First-principles data

crystal; space group; system; theory; remark; result
Hf5S7Se3; -; Br substituting for S (site 6 of 7) in a sheet, 1 in 14; MS-PBEl; doubtful; "net spin magnetic moment per cell 0.333 μB; largest on-site spin moment 0.055 μB"
Y₆CrSi₂S₁₄; No. 1; 300 K; r2SCAN; -; "Λ_median of heat-carrying phonons 34 nm; median group velocity vg of the heat carriers 3.0 km/s; median phonon scattering time for heat-carrying modes 8.6 ps"